Calculated properties

* β-SiB3, Al-for-Si substitution, Wyckoff position 8h (0, 0.15, 0.0): r2SCAN with HSE06 band edges (remark: further charges may be stable) transition level above valence band (0/-1) 1.22 eV, transition level below conduction band (0/-1) 0.96 eV
* orthorhombic ordered Ba1.5Ca0.5Si [Ibam], Ho-for-Ca substitution: HSE06 (remark: further charges may be stable; 4f levels left out) transition level above valence band (+1/0) 0.34 eV, transition level below conduction band (+1/0) 0.00 eV
* triclinic ordered CaZr0.5Ti0.5SiO5 [P-1], Al-for-Zr substitution: HSE06 transition level above valence band (+1/0) 1.27 eV, transition level below conduction band (+1/0) 3.75 eV, transition level above valence band (0/-1) 1.36 eV, transition level below conduction band (0/-1) 3.65 eV
* monoclinic Ba2P2S6 [P2_1/c], Cl-for-S substitution, site multiplicity 4, Wyckoff letter e, coordinates 0.14 0.21 0.96: r2SCAN+rVV10 with HSE06 band edges transition level above valence band (0/-1) 2.22 eV, transition level below conduction band (0/-1) 2.08 eV
* amorphous HfSiO4, P on Hf's site, mean over sites: r2SCAN (remark: the same calculation in HSE06 failed its lab check; a learned potential made the glass) transition level above valence band (+1/0) 3.79 eV, transition level above valence band (0/-1) 1.97 eV, transition level above valence band (+1/-1) 2.88 eV
* chalcopyrite CuAlS2, missing Cu atom: HSE06 transition level above valence band (0/-1) 0.21 eV, transition level below conduction band (0/-1) 2.95 eV
* Sc3GaO6 [R-3], Ga vacancy, site 3b at 0 0 0.5: r2SCAN with HSE06 band edges transition level above valence band (-2/-3) 1.88 eV, transition level below conduction band (-2/-3) 4.38 eV
* InGaS3 [Cmc21], Si on Ga's site: HSE06 (remark: further charges may be stable) transition level above valence band (+1/0) 2.74 eV, transition level below conduction band (+1/0) 0.04 eV
* monoclinic Ca2ScSbO6 [P2_1/c], missing O atom, site multiplicity 4, Wyckoff letter e, coordinates 0.36 0.21 0.05: DD-RSH-CAM (remark: further charges may be stable) transition level above valence band (+2/+1) 3.98 eV, transition level below conduction band (+2/+1) 3.50 eV, transition level above valence band (+1/0) 4.04 eV, transition level below conduction band (+1/0) 3.45 eV
* a-Al0.4286N0.1429O0.4286, La-for-Al substitution, averaged over sites: HSE06 (remark: this method failed its lab check in oxides; a learned potential made the glass; the carrier often lies away from the defect) transition level above valence band (+1/0) 0.86 eV, transition level below conduction band (+1/0) 3.71 eV
* alpha-ZnP2, H in an interstitial position: HSE06 transition level above valence band (+1/-1) 1.54 eV, transition level below conduction band (+1/-1) 0.61 eV
* Ba3Si2B6O16 [P-1], P on Si's site: HSE06 transition level above valence band (+1/-1) 5.09 eV, transition level below conduction band (+1/-1) 2.28 eV
* 2H-MoS2, N-for-S substitution: r2SCAN+rVV10 with HSE06 band edges transition level above valence band (0/-1) 0.14 eV, transition level below conduction band (0/-1) 1.33 eV
* BaLu2O4 [Pnma], Lu on Ba's site: HSE06 (remark: further charges may be stable) transition level above valence band (+1/0) 4.60 eV, transition level below conduction band (+1/0) 0.12 eV
* zinc-blende SiGe [F-43m], vacancy of Ge next to interstitial H, an ordered alloy: r2SCAN (remark: v_Ge–H_i(0) can rearrange into a lower defect; v_Ge–H_i(-1) can rearrange into a lower defect) transition level above valence band (0/-1) 0.30 eV
* orthorhombic CdP2, Ge-for-P substitution, 4a site at (0.12, 0.44, 0.35): r2SCAN with HSE06 band edges transition level above valence band (+1/0) 0.09 eV, transition level below conduction band (+1/0) 2.03 eV, transition level above valence band (0/-1) 0.72 eV, transition level below conduction band (0/-1) 1.39 eV